DFT results

VS<sub>2</sub> (#160), -2.4% [1-100] uniaxial strain | r2SCAN+rVV10 | D(E) averaged from about 0.2 eV below to about 0.2 eV above E<sub>F</sub>: 0.195 states/eV per atom | average v<sub>F</sub>: 1.547 10⁵ m/s | spin polarisation of the electronic states near the Fermi level: -68.52 % | maximum local spin moment: 0.945 μ_B | total energy per atom referenced to zero strain: 5.342 meV atom⁻¹ | axial stress under uniaxial loading (tensile positive): -4.049 GPa
NiAu (#166) | AM05 | D(E) averaged from about 0.2 eV below to about 0.2 eV above E<sub>F</sub>: 1.300 states/eV per atom | average v<sub>F</sub>: 2.876 10⁵ m/s | spin polarisation of the electronic states near the Fermi level: -67.04 % | maximum local spin moment: 0.434 μ_B
C40 VSi<sub>2</sub> (#180), -2% [0001] uniaxial strain | GGA-PBEsol | D(E) averaged from about 0.2 eV below to about 0.2 eV above E<sub>F</sub>: 0.551 states/eV per atom | total energy per atom referenced to zero strain: 7.279 meV atom⁻¹ | axial stress under uniaxial loading (tensile positive): -9.614 GPa
BaMgAgGa (#160), at a pressure of 6 GPa | r²SCAN | D(E) averaged from about 0.2 eV below to about 0.2 eV above E<sub>F</sub>: 0.535 states/eV per atom | average v<sub>F</sub>: 3.685 10⁵ m/s
Ca3Al4Zn2 (P-62m) | WC (remark: doubtful) | D(E) averaged from about 0.2 eV below to about 0.2 eV above E<sub>F</sub>: 0.473 states/eV per atom
Pt<sub>3</sub>Pd<sub>2</sub>Zn<sub>4</sub> (11-20) surface (#164), 6.4 Å slab | r²SCAN | D(E) averaged from about 0.2 eV below to about 0.2 eV above E<sub>F</sub>: 0.340 states/eV per atom
PbMoSe<sub>3</sub>Te (#6) | HSE | D(E) averaged from about 0.2 eV below to about 0.2 eV above E<sub>F</sub>: 0.363 states/eV per atom
NiCuSn2 (P-3m1), (10-10) surface, 13.9 Å film | HSE | D(E) averaged from about 0.2 eV below to about 0.2 eV above E<sub>F</sub>: 0.347 states/eV per atom
ZnScZr<sub>2</sub> (#99), keeping the MgScZr<sub>2</sub> lattice | AM05 | D(E) averaged from about 0.2 eV below to about 0.2 eV above E<sub>F</sub>: 1.234 states/eV per atom | average v<sub>F</sub>: 1.948 10⁵ m/s
Ni<sub>2</sub>AuIn<sub>2</sub> (#156) | r2SCAN+rVV10 | D(E) averaged from about 0.2 eV below to about 0.2 eV above E<sub>F</sub>: 0.496 states/eV per atom
ScHf3Zr2 (P-62m) | r²SCAN | D(E) averaged from about 0.2 eV below to about 0.2 eV above E<sub>F</sub>: 0.631 states/eV per atom | directionally averaged bare plasma frequency: 3.161 eV | bare in-plane plasma frequency ω<sub>p</sub>,ab: 3.332 eV | bare c-axis plasma frequency ω<sub>p</sub>,c: 2.788 eV | orientation-averaged ρλ product: 20.94 10⁻¹⁶ Ω m² | resistivity–mean free path product in the basal plane: 19.61 10⁻¹⁶ Ω m²
Rh<sub>5</sub>Zn (#65) | r2SCAN+SOC | D(E) averaged from about 0.2 eV below to about 0.2 eV above E<sub>F</sub>: 1.239 states/eV per atom
TmCo2Ge2 (thulium cobalt germanide) (I4/mmm) | HSE | D(E) averaged from about 0.2 eV below to about 0.2 eV above E<sub>F</sub>: 0.235 states/eV per atom | spin polarisation of the electronic states near the Fermi level: 0.41 % | maximum local spin moment: 1.998 μ_B
Ni2CuAl3 (P3m1) | HSE03 | D(E) averaged from about 0.2 eV below to about 0.2 eV above E<sub>F</sub>: 0.289 states/eV per atom
Ti<sub>4</sub>InPbN<sub>2</sub> (#187) | GGA-PBEsol | D(E) averaged from about 0.2 eV below to about 0.2 eV above E<sub>F</sub>: 0.620 states/eV per atom
D022 VNi<sub>3</sub> | vdW-DF2 | D(E) averaged from about 0.2 eV below to about 0.2 eV above E<sub>F</sub>: 0.781 states/eV per atom | average v<sub>F</sub>: 2.483 10⁵ m/s
Y<sub>2</sub>Zn<sub>2</sub>Pb (#127) | DFT-LDA (remark: doubtful) | D(E) averaged from about 0.2 eV below to about 0.2 eV above E<sub>F</sub>: 0.519 states/eV per atom
PdAuNiIn (#47) | BLYP | D(E) averaged from about 0.2 eV below to about 0.2 eV above E<sub>F</sub>: 0.281 states/eV per atom | average v<sub>F</sub>: 3.841 10⁵ m/s
RuNi2Ge4 (R-3m) | r2SCAN+rVV10 | D(E) averaged from about 0.2 eV below to about 0.2 eV above E<sub>F</sub>: 0.483 states/eV per atom
Ge<sub>2</sub>S<sub>2</sub>SeTe (#6) | rev-vdW-DF2 | D(E) averaged from about 0.2 eV below to about 0.2 eV above E<sub>F</sub>: 0.330 states/eV per atom
TiNb3C3 (R3m) | HSE | D(E) averaged from about 0.2 eV below to about 0.2 eV above E<sub>F</sub>: 0.479 states/eV per atom
Ir<sub>3</sub>Al<sub>5</sub> (#10), keeping the Ag<sub>3</sub>Al<sub>5</sub> lattice | r2SCAN+SOC | D(E) averaged from about 0.2 eV below to about 0.2 eV above E<sub>F</sub>: 0.429 states/eV per atom
Ti<sub>2</sub>WC<sub>2</sub> (#160) | r²SCAN | D(E) averaged from about 0.2 eV below to about 0.2 eV above E<sub>F</sub>: 0.245 states/eV per atom
GeSc<sub>2</sub>STe<sub>3</sub> (#160), (0001) plane strained biaxially by -1% | HSE | D(E) averaged from about 0.2 eV below to about 0.2 eV above E<sub>F</sub>: 0.202 states/eV per atom
Y<sub>2</sub>FeGa<sub>6</sub>, film with its surfaces parallel to the (111) planes, ~15 Å thick, indexed on the ordered crystal's axes, outermost Ga replaced by Al | HSE | D(E) averaged from about 0.2 eV below to about 0.2 eV above E<sub>F</sub>: 0.218 states/eV per atom | spin polarisation of the electronic states near the Fermi level: 4.46 % | maximum local spin moment: 2.716 μ_B
V<sub>2</sub>Ga (#139) | r²SCAN | D(E) averaged from about 0.2 eV below to about 0.2 eV above E<sub>F</sub>: 0.841 states/eV per atom | average v<sub>F</sub>: 2.878 10⁵ m/s | directionally averaged bare plasma frequency: 4.038 eV | bare in-plane plasma frequency ω<sub>p</sub>,ab: 4.714 eV | orientation-averaged ρλ product: 10.23 10⁻¹⁶ Ω m² | resistivity–mean free path product in the basal plane: 7.461 10⁻¹⁶ Ω m²
Sc<sub>2</sub>Au (#139) | r²SCAN | D(E) averaged from about 0.2 eV below to about 0.2 eV above E<sub>F</sub>: 1.648 states/eV per atom | average v<sub>F</sub>: 2.440 10⁵ m/s
YGe3 (Cmcm), (110) surface, 11.8 Å film | r²SCAN | D(E) averaged from about 0.2 eV below to about 0.2 eV above E<sub>F</sub>: 0.392 states/eV per atom
Ru3Ni2Al5 (P4/mmm) | rSCAN | D(E) averaged from about 0.2 eV below to about 0.2 eV above E<sub>F</sub>: 0.535 states/eV per atom
A15 Nb3Al (Pm-3n), -0.5% uniaxial strain along [001] | GGA-PBEsol | D(E) averaged from about 0.2 eV below to about 0.2 eV above E<sub>F</sub>: 1.507 states/eV per atom | total energy per atom referenced to zero strain: 0.072 meV atom⁻¹ | axial stress under uniaxial loading (tensile positive): -0.470 GPa
V<sub>2</sub>CO (#141) | r²SCAN | D(E) averaged from about 0.2 eV below to about 0.2 eV above E<sub>F</sub>: 0.844 states/eV per atom
Sr<sub>2</sub>FeNbO<sub>6</sub> (#12), -1.2% [010] uniaxial strain | GGA-PBEsol (remark: not the ground state) | D(E) averaged from about 0.2 eV below to about 0.2 eV above E<sub>F</sub>: 0.188 states/eV per atom | spin polarisation of the electronic states near the Fermi level: 8.59 % | maximum local spin moment: 3.800 μ_B | total energy per atom referenced to zero strain: 1.158 meV atom⁻¹ | axial stress under uniaxial loading (tensile positive): -2.375 GPa